Computed values

## holmium tantalate (HoTaO4) [C2/c], Mg_Ho
r²SCAN with HSE06 band edges results
remark: 4f levels left out
(3+/2+) level's depth below the conduction band minimum: 5.31 eV

## Sr3P6O6N8 [P-3], N_i
r²SCAN with HSE06 band edges results
remark: further charges may be stable
(3+/2+) level's depth below the conduction band minimum: 5.46 eV
(2+/+) level relative to the valence band maximum: 1.18 eV
(2+/+) level's depth below the conduction band minimum: 4.83 eV
(+/-) level relative to the valence band maximum: 1.78 eV
(+/-) level's depth below the conduction band minimum: 4.23 eV